Q: What does GGA-PBEsol give for Ba3MoSe6 [C2/m]?
A: The mean first-shell distance at the Se site is 2.524 Å.